ML PdSe₂ contacted by PtTe₂ by r2SCAN+rVV10 → W_ad (unrelaxed) 0.302 J/m2, interlayer spacing at the contact 3.16 Å, contact work function 4.40 eV, vacuum level with the sheet relative to that without it 0.136 eV
monolayer SnS2 on TiN(100) by r2SCAN+rVV10 → W_ad (unrelaxed) 1.125 J/m2, interlayer spacing at the contact 2.698 Å, contact work function 2.904 eV, vacuum level with the sheet relative to that without it 2.157 eV
ML PtTe₂ contacted by Ru(10-10) by r2SCAN+rVV10 (remark: the sheet didn't stay whole) → W_ad (unrelaxed) 2.64 J/m2, interlayer spacing at the contact 1.94 Å, contact work function 4.83 eV, vacuum level with the sheet relative to that without it -0.117 eV
ML h-BN contacted by Ti₂CCl₂ by r2SCAN+rVV10 → W_ad (unrelaxed) 0.269 J/m2, interlayer spacing at the contact 3.347 Å, contact work function 4.627 eV, vacuum level with the sheet relative to that without it -0.036 eV
ML ZrS₃ contacted by TaS₂ by r2SCAN+rVV10 → W_ad (unrelaxed) 0.280 J/m2, interlayer spacing at the contact 3.30 Å, contact work function 6.11 eV, vacuum level with the sheet relative to that without it -0.152 eV
ML ZrSe₃ contacted by W(110) by r2SCAN+rVV10 (remark: the sheet didn't stay whole) → W_ad (unrelaxed) 2.27 J/m2, interlayer spacing at the contact 2.32 Å, contact work function 5.09 eV, vacuum level with the sheet relative to that without it -0.162 eV
ML phosphorene contacted by Rh(111) by r2SCAN+rVV10 (remark: the sheet didn't stay whole) → W_ad (unrelaxed) 3.675 J/m2, interlayer spacing at the contact 1.915 Å, contact work function 5.188 eV, vacuum level with the sheet relative to that without it -0.683 eV
ML WSe₂ contacted by Bi(01-12) by r2SCAN+rVV10 → W_ad (unrelaxed) 0.337 J/m2, interlayer spacing at the contact 3.443 Å, contact work function 4.076 eV, vacuum level with the sheet relative to that without it 0.112 eV
ML PdSe₂ contacted by Ti(10-10) by r2SCAN+rVV10 (remark: the sheet didn't stay whole) → W_ad (unrelaxed) 6.227 J/m2, interlayer spacing at the contact 1.168 Å, contact work function 4.060 eV, vacuum level with the sheet relative to that without it 1.174 eV
ML HfS₂ contacted by 1T-TaS₂ by r2SCAN+rVV10 → W_ad (unrelaxed) 0.259 J/m2, interlayer spacing at the contact 3.253 Å, contact work function 5.200 eV, vacuum level with the sheet relative to that without it 0.079 eV
ML WSi₂N₄ contacted by Pt(100) by r2SCAN+rVV10 → W_ad (unrelaxed) 0.576 J/m2, interlayer spacing at the contact 2.981 Å, contact work function 5.793 eV, vacuum level with the sheet relative to that without it -1.056 eV
monolayer MoSi2N4 on NbS2 by r2SCAN+rVV10 → W_ad (unrelaxed) 0.329 J/m2, interlayer spacing at the contact 3.28 Å, contact work function 6.28 eV, vacuum level with the sheet relative to that without it -0.828 eV
ML GeSe contacted by ZrTe₂ by r2SCAN+rVV10 → W_ad (unrelaxed) 0.313 J/m2, interlayer spacing at the contact 3.404 Å, contact work function 5.024 eV, vacuum level with the sheet relative to that without it -0.077 eV
ML PdSe₂ contacted by Pd(100) by r2SCAN+rVV10 → W_ad (unrelaxed) 1.904 J/m2, interlayer spacing at the contact 2.019 Å, contact work function 5.193 eV, vacuum level with the sheet relative to that without it -0.230 eV
ML PtSe₂ contacted by NbC(100) by r2SCAN+rVV10 → W_ad (unrelaxed) 1.007 J/m2, interlayer spacing at the contact 2.771 Å, contact work function 3.700 eV, vacuum level with the sheet relative to that without it 0.936 eV
ML antimonene contacted by Ti(10-11) by r2SCAN+rVV10 (remark: the sheet didn't stay whole) → W_ad (unrelaxed) 3.714 J/m2, interlayer spacing at the contact 1.967 Å, contact work function 4.137 eV, vacuum level with the sheet relative to that without it 0.092 eV